Mg2Hg2OF6 in Fd-3m by r2SCAN → band gap pressure coefficient 15.0 meV/GPa, theoretical volumetric deformation potential of the energy gap -1.64 eV, theoretical direct-gap volume deformation potential aV -1.53 eV, bulk modulus B 110 GPa
NbGdBa2O6 double perovskite in I4/m by r2SCAN → band gap pressure coefficient -3.5 meV/GPa, theoretical volumetric deformation potential of the energy gap 0.48 eV, theoretical direct-gap volume deformation potential aV 0.34 eV, normalized volume derivative of the magnetic moment, (V/M)(dM/dV) 0.02, bulk modulus B 140 GPa
BaAs in Immm by r2SCAN+rVV10 → band gap pressure coefficient -2.1 meV/GPa, theoretical volumetric deformation potential of the energy gap 0.07 eV, theoretical direct-gap volume deformation potential aV 1.56 eV, bulk modulus B 34.2 GPa
Mn2Zn3O7 in Cmc2_1 by r2SCAN+U → band gap pressure coefficient 21.5 meV/GPa, theoretical volumetric deformation potential of the energy gap -4.39 eV, theoretical direct-gap volume deformation potential aV -3.08 eV, normalized volume derivative of the magnetic moment, (V/M)(dM/dV) 0.67, bulk modulus B 204 GPa
MoBr3 in P6_3/mcm by r2SCAN+U+rVV10 → band gap pressure coefficient -108 meV/GPa, theoretical volumetric deformation potential of the energy gap 1.41 eV, theoretical direct-gap volume deformation potential aV 1.33 eV, normalized volume derivative of the magnetic moment, (V/M)(dM/dV) 0.10, bulk modulus B 13.1 GPa
Ba5CaTe6 in C2/m by r2SCAN+rVV10 → band gap pressure coefficient -65.0 meV/GPa, theoretical volumetric deformation potential of the energy gap 2.17 eV, theoretical direct-gap volume deformation potential aV 1.69 eV, bulk modulus B 33.3 GPa
KTe2F9 in P-1 by r2SCAN+rVV10 → band gap pressure coefficient 13.9 meV/GPa, theoretical volumetric deformation potential of the energy gap -0.33 eV, theoretical direct-gap volume deformation potential aV -0.07 eV, bulk modulus B 23.8 GPa
Cu2La2O2TeS in P4mm by r2SCAN → band gap pressure coefficient -9.7 meV/GPa, theoretical volumetric deformation potential of the energy gap 0.77 eV, theoretical direct-gap volume deformation potential aV 0.77 eV, bulk modulus B 79.0 GPa